Simulation summary

C1 Ta1 V3 (space group Pnma) | r2SCAN | elastic shear modulus 137 GPa | Young's modulus of elasticity 346 GPa | Poisson's ratio ν 0.27 | ρ 9.47 g/cc | bulk modulus 247 GPa | elastic anisotropy (universal index) 0.01
Mg6TiO8 (space group Fm-3m) | HSE06 | calculated energy gap 5.55 eV
Br4 Cs2 Hg1 (space group P2$_{1}$/c) | r2SCAN | r²SCAN bandgap excluding SOC 2.95 eV
diamond (C), Mg$_{\mathrm{C}}$ defect | DD-RSH-CAM | ZPL position for hole capture by a center of charge -2 3.20 eV | average phonon energy ⟨ħω⟩ for hole trapping at a defect of charge -2 141 meV